DFT results

According to r2SCAN, Nb12RuAu3 (space group Pmmm) has an energy above hull (E_hull) of 2 meV/atom, a crystal binding energy relative to isolated atoms of 6.02 eV atom⁻¹, a D(E_F) of 1.13 per eV per atom, a γ_bare of 42.6 mJ/(mol K²), a density ρ of 10.67 g cm⁻³ and a ΔE_f with SOC of -0.190 eV atom⁻¹. According to r2SCAN, FeRh4Pt5 (space group Pmmm) has an energy above hull (E_hull) of 47 meV/atom, a crystal binding energy relative to isolated atoms of 5.57 eV atom⁻¹, a D(E_F) of 1.39 per eV per atom, a γ_bare of 32.7 mJ/(mol K²), a density ρ of 16.56 g cm⁻³ and a ΔE_f with SOC of -0.093 eV atom⁻¹.